Computed values

At the r2SCAN level, PtCuAg2O4 (No. 10) shows an entropy of lattice vibrations at 50 K of 35.2 J/(mol K), an entropy of lattice vibrations at 100 K of 80.8 J/(mol K), an entropy of lattice vibrations at 200 K of 154.4 J/(mol K), an entropy of lattice vibrations at 298 K of 212.8 J/(mol K), an entropy of lattice vibrations at 600 K of 334.4 J/(mol K) and an entropy of lattice vibrations at 1000 K of 432.8 J/(mol K). At the r2SCAN level, KNiIO6 (P312) shows an entropy of lattice vibrations at 50 K of 12.6 J/(mol K), an entropy of lattice vibrations at 100 K of 41.4 J/(mol K), an entropy of lattice vibrations at 200 K of 103.5 J/(mol K), an entropy of lattice vibrations at 298 K of 161.1 J/(mol K), an entropy of lattice vibrations at 600 K of 290.7 J/(mol K) and an entropy of lattice vibrations at 1000 K of 398.7 J/(mol K). According to r2SCAN+U, Fe2SiO4 (No. 148) has an entropy of lattice vibrations at 50 K of 4.2 J/(mol K), an entropy of lattice vibrations at 100 K of 22.4 J/(mol K), an entropy of lattice vibrations at 200 K of 71.4 J/(mol K), an entropy of lattice vibrations at 298 K of 116.2 J/(mol K), an entropy of lattice vibrations at 600 K of 216.3 J/(mol K) and an entropy of lattice vibrations at 1000 K of 300.3 J/(mol K). As measured, Fe2SiO4 (fayalite, Pnma) has a standard entropy of 35.45 cal/(mol K) (298.15 K). According to r2SCAN, AlAgS2 (No. 166) has an entropy of lattice vibrations at 50 K of 20.0 J/(mol K), an entropy of lattice vibrations at 100 K of 43.6 J/(mol K), an entropy of lattice vibrations at 200 K of 86.4 J/(mol K), an entropy of lattice vibrations at 298 K of 119.6 J/(mol K), an entropy of lattice vibrations at 600 K of 184.4 J/(mol K) and an entropy of lattice vibrations at 1000 K of 234.4 J/(mol K). According to r2SCAN+U, MnCoP2O7 (No. 1) has an entropy of lattice vibrations at 100 K of 47 J/(mol K), an entropy of lattice vibrations at 200 K of 123 J/(mol K), an entropy of lattice vibrations at 298 K of 188 J/(mol K), an entropy of lattice vibrations at 600 K of 337 J/(mol K) and an entropy of lattice vibrations at 1000 K of 464 J/(mol K). At the r2SCAN+U level, Fe3B2O6 (No. 58) shows an entropy of lattice vibrations at 50 K of 8 J/(mol K), an entropy of lattice vibrations at 100 K of 40 J/(mol K), an entropy of lattice vibrations at 200 K of 116 J/(mol K), an entropy of lattice vibrations at 298 K of 182 J/(mol K), an entropy of lattice vibrations at 600 K of 330 J/(mol K) and an entropy of lattice vibrations at 1000 K of 458 J/(mol K). At the r2SCAN level, Y3Ba2Si2O8F5 (No. 32) shows an entropy of lattice vibrations at 50 K of 36 J/(mol K), an entropy of lattice vibrations at 100 K of 122 J/(mol K), an entropy of lattice vibrations at 200 K of 298 J/(mol K), an entropy of lattice vibrations at 298 K of 440 J/(mol K), an entropy of lattice vibrations at 600 K of 738 J/(mol K) and an entropy of lattice vibrations at 1000 K of 980 J/(mol K). At the r2SCAN level, Sr5Ge2N6 (No. 15) shows an entropy of lattice vibrations at 50 K of 36 J/(mol K), an entropy of lattice vibrations at 100 K of 108 J/(mol K), an entropy of lattice vibrations at 200 K of 237 J/(mol K), an entropy of lattice vibrations at 298 K of 335 J/(mol K), an entropy of lattice vibrations at 600 K of 538 J/(mol K) and an entropy of lattice vibrations at 1000 K of 698 J/(mol K). According to r2SCAN, Heusler InAg2Gd has an entropy of lattice vibrations at 50 K of 38.4 J/(mol K), an entropy of lattice vibrations at 100 K of 89.6 J/(mol K), an entropy of lattice vibrations at 200 K of 153.2 J/(mol K), an entropy of lattice vibrations at 298 K of 191.6 J/(mol K), an entropy of lattice vibrations at 600 K of 260.8 J/(mol K) and an entropy of lattice vibrations at 1000 K of 311.6 J/(mol K). According to r2SCAN, ScAu2In (Fm-3m) has an entropy of lattice vibrations at 50 K of 42.8 J/(mol K), an entropy of lattice vibrations at 100 K of 90.4 J/(mol K), an entropy of lattice vibrations at 200 K of 151.6 J/(mol K), an entropy of lattice vibrations at 298 K of 190.0 J/(mol K), an entropy of lattice vibrations at 600 K of 258.8 J/(mol K) and an entropy of lattice vibrations at 1000 K of 309.6 J/(mol K). According to r2SCAN+rVV10, beta-HfNI has an entropy of lattice vibrations at 50 K of 9.6 J/(mol K), an entropy of lattice vibrations at 100 K of 30.6 J/(mol K), an entropy of lattice vibrations at 200 K of 63.3 J/(mol K), an entropy of lattice vibrations at 298 K of 86.7 J/(mol K), an entropy of lattice vibrations at 600 K of 134.1 J/(mol K) and an entropy of lattice vibrations at 1000 K of 171.0 J/(mol K). At the r2SCAN level, CuLa4O7 (No. 12) shows an entropy of lattice vibrations at 50 K of 23 J/(mol K), an entropy of lattice vibrations at 100 K of 83 J/(mol K), an entropy of lattice vibrations at 200 K of 204 J/(mol K), an entropy of lattice vibrations at 298 K of 299 J/(mol K), an entropy of lattice vibrations at 600 K of 490 J/(mol K) and an entropy of lattice vibrations at 1000 K of 638 J/(mol K). At the r2SCAN level, Bi2BaO6 (No. 162) shows an entropy of lattice vibrations at 50 K of 29.7 J/(mol K), an entropy of lattice vibrations at 100 K of 76.5 J/(mol K), an entropy of lattice vibrations at 200 K of 159.3 J/(mol K), an entropy of lattice vibrations at 298 K of 225.0 J/(mol K), an entropy of lattice vibrations at 600 K of 364.5 J/(mol K) and an entropy of lattice vibrations at 1000 K of 474.3 J/(mol K). According to r2SCAN+rVV10, CuIn5Se8 (F-43m) has an entropy of lattice vibrations at 50 K of 85 J/(mol K), an entropy of lattice vibrations at 100 K of 224 J/(mol K), an entropy of lattice vibrations at 200 K of 428 J/(mol K), an entropy of lattice vibrations at 298 K of 560 J/(mol K), an entropy of lattice vibrations at 600 K of 799 J/(mol K) and an entropy of lattice vibrations at 1000 K of 976 J/(mol K). According to r2SCAN, cubic Laves phase Mo2Hf has an entropy of lattice vibrations at 50 K of 7.8 J/(mol K), an entropy of lattice vibrations at 100 K of 30.9 J/(mol K), an entropy of lattice vibrations at 200 K of 70.8 J/(mol K), an entropy of lattice vibrations at 298 K of 98.1 J/(mol K), an entropy of lattice vibrations at 600 K of 148.8 J/(mol K) and an entropy of lattice vibrations at 1000 K of 186.6 J/(mol K). At the r2SCAN+rVV10 level, CdAg2GeTe4 (No. 82) shows an entropy of lattice vibrations at 50 K of 86.4 J/(mol K), an entropy of lattice vibrations at 100 K of 178.4 J/(mol K), an entropy of lattice vibrations at 200 K of 300.0 J/(mol K), an entropy of lattice vibrations at 298 K of 376.8 J/(mol K), an entropy of lattice vibrations at 600 K of 513.6 J/(mol K) and an entropy of lattice vibrations at 1000 K of 615.2 J/(mol K). At the r2SCAN+U level, FeMgF4 (No. 65) shows an entropy of lattice vibrations at 50 K of 6.6 J/(mol K), an entropy of lattice vibrations at 100 K of 30.0 J/(mol K), an entropy of lattice vibrations at 200 K of 85.8 J/(mol K), an entropy of lattice vibrations at 298 K of 131.4 J/(mol K), an entropy of lattice vibrations at 600 K of 226.8 J/(mol K) and an entropy of lattice vibrations at 1000 K of 300.6 J/(mol K). According to r2SCAN, Pt4Zr3Sb4 (No. 121) has an entropy of lattice vibrations at 50 K of 45 J/(mol K), an entropy of lattice vibrations at 100 K of 144 J/(mol K), an entropy of lattice vibrations at 200 K of 300 J/(mol K), an entropy of lattice vibrations at 298 K of 403 J/(mol K), an entropy of lattice vibrations at 600 K of 590 J/(mol K) and an entropy of lattice vibrations at 1000 K of 728 J/(mol K). According to r2SCAN+rVV10, MoWSe4 (No. 187) has an entropy of lattice vibrations at 50 K of 14.4 J/(mol K), an entropy of lattice vibrations at 100 K of 51.6 J/(mol K), an entropy of lattice vibrations at 200 K of 124.8 J/(mol K), an entropy of lattice vibrations at 298 K of 177.6 J/(mol K), an entropy of lattice vibrations at 600 K of 277.2 J/(mol K) and an entropy of lattice vibrations at 1000 K of 352.8 J/(mol K). According to r2SCAN, TaGaBa2O6 (No. 225) has an entropy of lattice vibrations at 50 K of 14 J/(mol K), an entropy of lattice vibrations at 100 K of 57 J/(mol K), an entropy of lattice vibrations at 200 K of 148 J/(mol K), an entropy of lattice vibrations at 298 K of 223 J/(mol K), an entropy of lattice vibrations at 600 K of 378 J/(mol K) and an entropy of lattice vibrations at 1000 K of 500 J/(mol K). At the r2SCAN level, HfC2N4 (No. 60) shows an entropy of lattice vibrations at 50 K of 11.2 J/(mol K), an entropy of lattice vibrations at 100 K of 36.4 J/(mol K), an entropy of lattice vibrations at 200 K of 86.1 J/(mol K), an entropy of lattice vibrations at 298 K of 126.7 J/(mol K), an entropy of lattice vibrations at 600 K of 215.6 J/(mol K) and an entropy of lattice vibrations at 1000 K of 292.6 J/(mol K). At the r2SCAN level, CaLa2ZrO6 (R3) shows an entropy of lattice vibrations at 50 K of 18 J/(mol K), an entropy of lattice vibrations at 100 K of 61 J/(mol K), an entropy of lattice vibrations at 200 K of 153 J/(mol K), an entropy of lattice vibrations at 298 K of 229 J/(mol K), an entropy of lattice vibrations at 600 K of 386 J/(mol K) and an entropy of lattice vibrations at 1000 K of 509 J/(mol K). According to r2SCAN, Sm2C3N6 (No. 12) has an entropy of lattice vibrations at 50 K of 14 J/(mol K), an entropy of lattice vibrations at 100 K of 52 J/(mol K), an entropy of lattice vibrations at 200 K of 132 J/(mol K), an entropy of lattice vibrations at 298 K of 198 J/(mol K), an entropy of lattice vibrations at 600 K of 341 J/(mol K) and an entropy of lattice vibrations at 1000 K of 463 J/(mol K). At the r2SCAN+rVV10 level, Sr4SnS5 (I4) shows an entropy of lattice vibrations at 50 K of 41 J/(mol K), an entropy of lattice vibrations at 100 K of 126 J/(mol K), an entropy of lattice vibrations at 200 K of 264 J/(mol K), an entropy of lattice vibrations at 298 K of 356 J/(mol K), an entropy of lattice vibrations at 600 K of 525 J/(mol K) and an entropy of lattice vibrations at 1000 K of 651 J/(mol K). At the r2SCAN+rVV10 level, rhombohedral graphite (C) (No. 166) shows an entropy of lattice vibrations at 50 K of 0.3 J/(mol K), an entropy of lattice vibrations at 100 K of 1.0 J/(mol K), an entropy of lattice vibrations at 200 K of 3.1 J/(mol K), an entropy of lattice vibrations at 298 K of 5.7 J/(mol K), an entropy of lattice vibrations at 600 K of 14.3 J/(mol K) and an entropy of lattice vibrations at 1000 K of 23.9 J/(mol K). When C (graphite, P63/mmc) is measured, the standard entropy is 5.694 J/(mol K) (298 K). According to r2SCAN+rVV10, C6H12N6O10Zn (No. 2) has an entropy of lattice vibrations at 50 K of 42 J/(mol K), an entropy of lattice vibrations at 100 K of 136 J/(mol K), an entropy of lattice vibrations at 200 K of 308 J/(mol K), an entropy of lattice vibrations at 298 K of 452 J/(mol K), an entropy of lattice vibrations at 600 K of 802 J/(mol K) and an entropy of lattice vibrations at 1000 K of 1138 J/(mol K). At the r2SCAN level, AgBi2O4 (P4/ncc) shows an entropy of lattice vibrations at 50 K of 28.7 J/(mol K), an entropy of lattice vibrations at 100 K of 70.7 J/(mol K), an entropy of lattice vibrations at 200 K of 142.1 J/(mol K), an entropy of lattice vibrations at 298 K of 197.4 J/(mol K), an entropy of lattice vibrations at 600 K of 308.7 J/(mol K) and an entropy of lattice vibrations at 1000 K of 395.5 J/(mol K). At the r2SCAN+U level, Mn2Ca3Si4O14 (No. 15) shows an entropy of lattice vibrations at 50 K of 18 J/(mol K), an entropy of lattice vibrations at 100 K of 83 J/(mol K), an entropy of lattice vibrations at 200 K of 237 J/(mol K), an entropy of lattice vibrations at 298 K of 375 J/(mol K), an entropy of lattice vibrations at 600 K of 692 J/(mol K) and an entropy of lattice vibrations at 1000 K of 964 J/(mol K). At the r2SCAN level, Sr3B2O6 (No. 167) shows an entropy of lattice vibrations at 50 K of 19 J/(mol K), an entropy of lattice vibrations at 100 K of 64 J/(mol K), an entropy of lattice vibrations at 200 K of 152 J/(mol K), an entropy of lattice vibrations at 298 K of 222 J/(mol K), an entropy of lattice vibrations at 600 K of 374 J/(mol K) and an entropy of lattice vibrations at 1000 K of 502 J/(mol K). According to r2SCAN+rVV10, SrBa2Sb2 (No. 164) has an entropy of lattice vibrations at 50 K of 53.5 J/(mol K), an entropy of lattice vibrations at 100 K of 120.0 J/(mol K), an entropy of lattice vibrations at 200 K of 200.5 J/(mol K), an entropy of lattice vibrations at 298 K of 249.0 J/(mol K), an entropy of lattice vibrations at 600 K of 335.5 J/(mol K) and an entropy of lattice vibrations at 1000 K of 399.0 J/(mol K). At the r2SCAN level, InHg2CuS4 (No. 31) shows an entropy of lattice vibrations at 50 K of 64.0 J/(mol K), an entropy of lattice vibrations at 100 K of 132.0 J/(mol K), an entropy of lattice vibrations at 200 K of 236.0 J/(mol K), an entropy of lattice vibrations at 298 K of 308.0 J/(mol K), an entropy of lattice vibrations at 600 K of 442.4 J/(mol K) and an entropy of lattice vibrations at 1000 K of 543.2 J/(mol K). At the r2SCAN+rVV10 level, CuLa2CsTeS3 (No. 63) shows an entropy of lattice vibrations at 50 K of 52.0 J/(mol K), an entropy of lattice vibrations at 100 K of 129.6 J/(mol K), an entropy of lattice vibrations at 200 K of 242.4 J/(mol K), an entropy of lattice vibrations at 298 K of 316.8 J/(mol K), an entropy of lattice vibrations at 600 K of 452.8 J/(mol K) and an entropy of lattice vibrations at 1000 K of 553.6 J/(mol K).